At the r2SCAN meta-GGA level, V2Co2Au [P4/mbm] shows a color coordinate L* of 81, an a* of -1, a CIE b* of -2 and a C* value in CIELAB color space of 2. According to r2SCAN meta-GGA, Al12Ba2Pt7 [P-6, no. 174] has a color coordinate L* of 77, an a* of 2, a CIE b* of 6 and a C* value in CIELAB color space of 7. At the r2SCAN meta-GGA level, Al3La2Sn3 [Pmmm, no. 47] shows a color coordinate L* of 87, an a* of 1, a CIE b* of 3 and a C* value in CIELAB color space of 3. According to r2SCAN meta-GGA, NbPd2Zn3 [P4/mmm, no. 123] has a color coordinate L* of 80, an a* of 6, a CIE b* of 7 and a C* value in CIELAB color space of 9. At the r2SCAN meta-GGA level, SnY2Zn2 [P4/mbm, no. 127] shows a color coordinate L* of 78, an a* of -2, a CIE b* of 4 and a C* value in CIELAB color space of 5. At the r2SCAN meta-GGA level, La2Si2Y [P4/mbm, no. 127] shows a color coordinate L* of 75, an a* of -2, a CIE b* of 7 and a C* value in CIELAB color space of 8. At the r2SCAN meta-GGA level, Sr2NiP2 [C2/m] shows a color coordinate L* of 65, an a* of 1, a CIE b* of 3 and a C* value in CIELAB color space of 3. According to r2SCAN meta-GGA, La3NiPt2Zn3 [P-62m, no. 189] has a color coordinate L* of 77, an a* of 1, a CIE b* of 4 and a C* value in CIELAB color space of 4.